{"compound": "Cu2Al2TeSe3", "space_group": "C2", "system": "electrons", "method": "HSE06 with spin–orbit coupling", "highest power factor over relaxation time (with a coefficient of at least 100 microvolt per K, 600 K) [×10¹⁰ W/(m K² s)]": 4.5, "highest power factor over relaxation time (with a coefficient of at least 100 microvolt per K, 900 K) [×10¹⁰ W/(m K² s)]": 8.8}
{"compound": "Ba3(PO4)2", "space_group": "R-3m, rhombohedral", "system": "hole transport", "method": "HSE06 with spin–orbit coupling", "highest power factor over relaxation time (300 K) [×10¹⁰ W/(m K² s)]": 13, "highest power factor over relaxation time (600 K) [×10¹⁰ W/(m K² s)]": 21, "highest power factor over relaxation time (900 K) [×10¹⁰ W/(m K² s)]": 21}
{"compound": "magnesium beryllium sulfide MgBeS2", "space_group": "Cm, monoclinic", "system": "hole transport", "method": "HSE06 with spin–orbit coupling", "highest power factor over relaxation time (300 K) [×10¹⁰ W/(m K² s)]": 9.6, "highest power factor over relaxation time (600 K) [×10¹⁰ W/(m K² s)]": 26, "highest power factor over relaxation time (900 K) [×10¹⁰ W/(m K² s)]": 49}
{"compound": "In2SeS", "space_group": "P3m1, trigonal", "system": "conduction-band electrons", "method": "HSE06 with spin–orbit coupling", "highest power factor over relaxation time (300 K) [×10¹⁰ W/(m K² s)]": 6.3, "highest power factor over relaxation time (600 K) [×10¹⁰ W/(m K² s)]": 21, "highest power factor over relaxation time (900 K) [×10¹⁰ W/(m K² s)]": 40}
{"compound": "bismuth scandium oxide Bi3ScO6", "space_group": "R-3, rhombohedral", "system": "conduction-band electrons", "method": "HSE06 with spin–orbit coupling", "highest power factor over relaxation time (300 K) [×10¹⁰ W/(m K² s)]": 6.7, "highest power factor over relaxation time (600 K) [×10¹⁰ W/(m K² s)]": 14, "highest power factor over relaxation time (900 K) [×10¹⁰ W/(m K² s)]": 19}
{"compound": "BaYCuTe2S", "space_group": "Cmcm, orthorhombic", "system": "conduction-band electrons", "method": "r2SCAN with spin–orbit coupling", "remark": "The undoped crystal's own electrons and holes change the coefficient by 10 μV/K or more up to 10¹⁸ per cm³ at 900 K, and the second set's often at heavier doping and lower temperature too. Those values hang on the gap, and on giving electrons and holes the same relaxation time. r2SCAN usually makes a gap too narrow. HSE06 gives these bands a gap of 1.06 eV", "highest power factor over relaxation time (300 K) [×10¹⁰ W/(m K² s)]": 3.1, "highest power factor over relaxation time (600 K) [×10¹⁰ W/(m K² s)]": 8.8, "highest power factor over relaxation time (900 K) [×10¹⁰ W/(m K² s)]": 16}
{"compound": "Sr6SbP3", "space_group": "P21/m, monoclinic", "system": "conduction-band electrons", "method": "HSE06 with spin–orbit coupling", "highest power factor over relaxation time (with a coefficient of at least 100 microvolt per K, 300 K) [×10¹⁰ W/(m K² s)]": 2.2}
{"compound": "BiTeCl", "space_group": "P63mc, hexagonal", "system": "conduction-band electrons", "method": "HSE06 with spin–orbit coupling", "highest power factor over relaxation time (300 K) [×10¹⁰ W/(m K² s)]": 2.6, "highest power factor over relaxation time (600 K) [×10¹⁰ W/(m K² s)]": 8.0, "highest power factor over relaxation time (900 K) [×10¹⁰ W/(m K² s)]": 14}
{"compound": "ilmenite-type LiNbO3", "system": "conduction-band electrons", "method": "r2SCAN with spin–orbit coupling", "highest power factor over relaxation time (300 K) [×10¹⁰ W/(m K² s)]": 30, "highest power factor over relaxation time (600 K) [×10¹⁰ W/(m K² s)]": 36, "highest power factor over relaxation time (900 K) [×10¹⁰ W/(m K² s)]": 38}
{"compound": "Li2ZnGeS4", "space_group": "Pc", "system": "electrons", "method": "HSE06 with spin–orbit coupling", "highest power factor over relaxation time (300 K) [×10¹⁰ W/(m K² s)]": 20, "highest power factor over relaxation time (600 K) [×10¹⁰ W/(m K² s)]": 36, "highest power factor over relaxation time (900 K) [×10¹⁰ W/(m K² s)]": 44}
{"compound": "rhombohedral alite (Ca3SiO5)", "system": "hole transport", "method": "r2SCAN with spin–orbit coupling", "highest power factor over relaxation time (300 K) [×10¹⁰ W/(m K² s)]": 7.9, "highest power factor over relaxation time (600 K) [×10¹⁰ W/(m K² s)]": 9.6, "highest power factor over relaxation time (900 K) [×10¹⁰ W/(m K² s)]": 11}
{"compound": "Cu2CdGeTe2S2", "space_group": "C2, monoclinic", "system": "hole transport", "method": "HSE06 with spin–orbit coupling", "highest power factor over relaxation time (300 K) [×10¹⁰ W/(m K² s)]": 11, "highest power factor over relaxation time (600 K) [×10¹⁰ W/(m K² s)]": 34, "highest power factor over relaxation time (900 K) [×10¹⁰ W/(m K² s)]": 57}
{"compound": "indium aluminum selenide InAlSe2", "space_group": "C2/c, monoclinic", "system": "conduction-band electrons", "method": "r2SCAN with spin–orbit coupling", "remark": "The undoped crystal's own electrons and holes change the coefficient by 10 μV/K or more up to 10¹⁸ per cm³ at 600 K and up to 10¹⁹ at 900 K, and the second set's often at heavier doping and lower temperature too. Those values hang on the gap, and on giving electrons and holes the same relaxation time. r2SCAN usually makes a gap too narrow. HSE06 gives these bands a gap of 0.56 eV", "highest power factor over relaxation time (with a coefficient of at least 100 microvolt per K, 600 K) [×10¹⁰ W/(m K² s)]": 8.7, "highest power factor over relaxation time (with a coefficient of at least 100 microvolt per K, 900 K) [×10¹⁰ W/(m K² s)]": 19}
{"compound": "BeGeN2", "space_group": "Pna21", "system": "holes", "method": "HSE06 with spin–orbit coupling", "highest power factor over relaxation time (with a coefficient of at least 100 microvolt per K, 300 K) [×10¹⁰ W/(m K² s)]": 13}
{"compound": "barium hydride BaH2", "space_group": "Pnma, orthorhombic", "system": "conduction-band electrons", "method": "r2SCAN with spin–orbit coupling", "highest power factor over relaxation time (300 K) [×10¹⁰ W/(m K² s)]": 13, "highest power factor over relaxation time (600 K) [×10¹⁰ W/(m K² s)]": 36, "highest power factor over relaxation time (900 K) [×10¹⁰ W/(m K² s)]": 61}
{"compound": "zirconium telluride ZrTe5", "space_group": "Cmcm, orthorhombic", "system": "hole transport", "method": "r2SCAN with spin–orbit coupling", "remark": "The undoped crystal's own electrons and holes change the coefficient by 10 μV/K or more up to 10¹⁹ per cm³ at 300 K, up to 10²⁰ at 600 K and up to 10²⁰ at 900 K, and the second set's often at heavier doping and lower temperature too. Those values, of which some even have their sign reversed, hang on the gap, and on giving electrons and holes the same relaxation time. r2SCAN usually makes a gap too narrow. HSE06 gives these bands a gap of 0.07 eV", "highest power factor over relaxation time (300 K) [×10¹⁰ W/(m K² s)]": 13, "highest power factor over relaxation time (600 K) [×10¹⁰ W/(m K² s)]": 35, "highest power factor over relaxation time (900 K) [×10¹⁰ W/(m K² s)]": 49}